{"compound": "rocksalt magnesium selenide", "method": "SOGGA11-X", "theoretical min. direct gap [eV]": 5.462, "measured": "MgSe (zinc blende, F-43m): band gap 4.05 eV (300 K)"}
{"compound": "cubic PbS(100) deposited on cubic CrN(100)", "method": "r²SCAN+rVV10", "work of separation W_sep [J/m^2]": 1.01, "smallest cross-interface atomic separation [Å]": 2.70, "interface dipole [eV]": -0.61}
{"compound": "tetragonal hafnium germanate", "space_group": "I4_1/amd", "method": "MACE-MPA-0 (machine-learned potential)", "formation energy [eV atom⁻¹]": -2.8}
{"compound": "orthorhombic Sr3Au9Sn2", "space_group": "Immm", "method": "r²SCAN", "unscreened free-carrier plasma energy ħω_p [eV]": 4.06, "lowest of the three principal unscreened plasma energies [eV]": 3.89, "−ε1/ε2 at 633 nm": 0.75, "fraction of incident sunlight absorbed by an opaque specimen [%]": 33, "visible transmittance T_vis at a film thickness of 10 nm [%]": 30, "spectral width of the indefinite-permittivity range [eV]": 0.00}
{"compound": "monoclinic Ag2Mo2O5(SeO3)2", "space_group": "C2/c", "method": "r²SCAN", "bulk modulus [GPa]": 52}
{"compound": "Sr2AlGeP", "space_group": "P21/m", "system": "at 300 K", "method": "r²SCAN+rVV10", "median free path of the heat carriers [nm]": 23, "median speed of heat-carrying phonons [km s⁻¹]": 2.2, "median lifetime of heat-carrying phonons [ps]": 10}
{"compound": "monoclinic Ca2Cu2Si", "space_group": "C2/c", "method": "r²SCAN", "mean atomic volume [Å³/atom]": 20}
{"compound": "calcite-type sodium nitrate", "system": "mobile electrons", "method": "HSE06+SOC", "Seebeck coefficient at room temperature and a carrier concentration of 1e+18 cm⁻³ [μV/K]": -623, "Seebeck coefficient at room temperature and a carrier concentration of 1e+19 cm⁻³ [μV/K]": -425, "Seebeck coefficient at room temperature and a carrier concentration of 1e+20 cm⁻³ [μV/K]": -232, "Seebeck coefficient at room temperature and a carrier concentration of 1e+21 cm⁻³ [μV/K]": -73}
{"compound": "cubic Nb6PdGa", "space_group": "Pm-3", "method": "r²SCAN", "bulk modulus [GPa]": 184}
{"compound": "BaMgZn2Ge2", "space_group": "C2/m", "method": "GGA-PBEsol", "mean atomic volume [Å³/atom]": 21}
{"compound": "monoclinic Rb4K2Fe2O5", "space_group": "Cm", "system": "Sr_K, 1 in 4", "method": "GGA-PBEsol", "lattice constant a [Å]": 6.901, "b-axis lattice constant [Å]": 11.33, "lattice parameter c [Å]": 6.844, "mean dopant–neighbour distance over the 4 closest atoms [Å]": 2.407, "lattice volume change on a per-atom basis [%]": -1.145}
{"compound": "orthorhombic ScPd12B6", "space_group": "Cmc2_1", "method": "a learned potential, on slabs that it relaxed and DFT didn't", "⟨γ⟩_Wulff (MLIP-relaxed slabs, not DFT-relaxed) [J/m^2]": 1.78, "area fraction of the dominant facet family in the Wulff shape (MLIP-relaxed slabs, no DFT relaxation) [%]": 12, "equilibrium morphology flatness from MLFF-optimised slabs without DFT re-optimisation": 1.01, "Wulff shape elongation (MLIP-relaxed slabs, no DFT relaxation)": 1.02, "Wulff shape sphericity (MLIP-relaxed slabs, no DFT relaxation)": 0.98}